Computed values

GdMg [P4/mmm]
functional: r2SCAN
E_hull: 0.0 meV/atom
cohesive energy of the solid: 2.96 eV per atom
DOS at the Fermi level: 0.72 per eV per atom
bare Sommerfeld coefficient: 3.40 mJ/(mol K²)
mass density: 5.33 g cm⁻³
observed: GdMg (CsCl type, Pm-3m): density 5.442 g/cm³ (powder, 302 K, X-ray diffraction)

Zr₃GaAl₃ [C2/m]
functional: r2SCAN
E_hull: 72 meV/atom
cohesive energy of the solid: 4.93 eV per atom
DOS at the Fermi level: 0.44 per eV per atom
bare Sommerfeld coefficient: 7.28 mJ/(mol K²)
mass density: 5.27 g cm⁻³

Ba2Au6InGa [C2/m]
functional: r2SCAN
E_hull: 67 meV/atom
cohesive energy of the solid: 3.55 eV per atom
DOS at the Fermi level: 0.34 per eV per atom
bare Sommerfeld coefficient: 8.0 mJ/(mol K²)
mass density: 10.48 g cm⁻³
ΔH_f (incl. SOC): -0.557 eV per atom

LaY₂As₃ [Immm]
functional: r2SCAN+rVV10
E_hull: 24 meV/atom
cohesive energy of the solid: 5.49 eV per atom
DOS at the Fermi level: 0.07 per eV per atom
bare Sommerfeld coefficient: 0.96 mJ/(mol K²)
mass density: 5.74 g cm⁻³

Cm₂SiAt₂ [P-3m1]
functional: r2SCAN+rVV10
E_hull: 0.0 meV/atom
DOS at the Fermi level: 0.11 per eV per atom
bare Sommerfeld coefficient: 0.32 ×10⁻⁴ k_B/K per atom
mass density: 8.92 g cm⁻³
M_tot: 14 μB per formula unit
ΔH_f (incl. SOC): -0.940 eV per atom

Pt₄Ag₃ [Cm]
functional: r2SCAN
E_hull: 84 meV/atom
cohesive energy of the solid: 4.46 eV per atom
DOS at the Fermi level: 0.76 per eV per atom
bare Sommerfeld coefficient: 12.60 mJ/(mol K²)
mass density: 16.4 g cm⁻³
ΔH_f (incl. SOC): 0.028 eV per atom

CuAu₅Al [Cmcm]
functional: r2SCAN
E_hull: 57 meV/atom
cohesive energy of the solid: 3.63 eV per atom
DOS at the Fermi level: 0.25 per eV per atom
bare Sommerfeld coefficient: 4.06 mJ/(mol K²)
mass density: 15.09 g cm⁻³
ΔH_f (incl. SOC): -0.127 eV per atom

FePt₂Cu [P4/mmm]
functional: r2SCAN
E_hull: 39 meV/atom
cohesive energy of the solid: 5.27 eV per atom
DOS at the Fermi level: 0.52 per eV per atom
bare Sommerfeld coefficient: 4.92 mJ/(mol K²)
mass density: 15.45 g cm⁻³
ΔH_f (incl. SOC): -0.271 eV per atom
observed: density 15.62 g/cm³ (tulameenite, calculated from X-ray cell)

WAl₁₂ [Im-3]
functional: r2SCAN
E_hull: 17 meV/atom
cohesive energy of the solid: 3.99 eV per atom
DOS at the Fermi level: 0.27 per eV per atom
bare Sommerfeld coefficient: 8.2 mJ/(mol K²)
mass density: 3.93 g cm⁻³
ΔH_f (incl. SOC): -0.061 eV per atom
observed: density 3.88 g/cm³ (cubic)

BaMg₂Zn₃ [Cmcm]
functional: r2SCAN
E_hull: 11 meV/atom
cohesive energy of the solid: 1.82 eV per atom
DOS at the Fermi level: 0.50 per eV per atom
bare Sommerfeld coefficient: 7.14 mJ/(mol K²)
mass density: 4.46 g cm⁻³

Sr2Ga3Al4Ge [P-4m2]
functional: r2SCAN
E_hull: 62 meV/atom
cohesive energy of the solid: 3.42 eV per atom
DOS at the Fermi level: 0.21 per eV per atom
bare Sommerfeld coefficient: 4.9 mJ/(mol K²)
mass density: 4.39 g cm⁻³

HoFeSi [P4/nmm]
functional: r2SCAN
E_hull: 43 meV/atom
DOS at the Fermi level: 0.34 per eV per atom
bare Sommerfeld coefficient: 2.40 mJ/(mol K²)
mass density: 7.65 g cm⁻³
net non-4f magnetic moment: 2.96 μB per formula unit

Zr6PdP2 [P-62m]
functional: r2SCAN
E_hull: 87 meV/atom
cohesive energy of the solid: 5.88 eV per atom
DOS at the Fermi level: 0.73 per eV per atom
bare Sommerfeld coefficient: 15.39 mJ/(mol K²)
mass density: 6.83 g cm⁻³

Cr₂Rh₆Pd [C2/m]
functional: r2SCAN
E_hull: 69 meV/atom
cohesive energy of the solid: 4.93 eV per atom
DOS at the Fermi level: 0.92 per eV per atom
bare Sommerfeld coefficient: 19.53 mJ/(mol K²)
mass density: 11.03 g cm⁻³

Hf₃Ni₂Pt₂As₄ [Pm]
functional: r2SCAN
E_hull: 79 meV/atom
cohesive energy of the solid: 5.48 eV per atom
DOS at the Fermi level: 0.23 per eV per atom
bare Sommerfeld coefficient: 6.1 mJ/(mol K²)
mass density: 11.94 g cm⁻³
ΔH_f (incl. SOC): -0.812 eV per atom

KCoH₃ [P6₃/mmc]
functional: r2SCAN
E_hull: 0.0 meV/atom
cohesive energy of the solid: 2.75 eV per atom
DOS at the Fermi level: 0.06 per eV per atom
bare Sommerfeld coefficient: 0.70 mJ/(mol K²)
mass density: 2.72 g cm⁻³